DFT results

At the DFT (r2SCAN) level, IrZr2 [No. 140] shows a L* (CIELAB colour) of 79, an a* coordinate in CIELAB color space of -3, a b* value of 4 and a CIELAB chroma C* of 5.

At the DFT (r2SCAN) level, CaCu9Zn2 [No. 141] shows a L* (CIELAB colour) of 88, an a* coordinate in CIELAB color space of 6, a b* value of 10 and a CIELAB chroma C* of 11.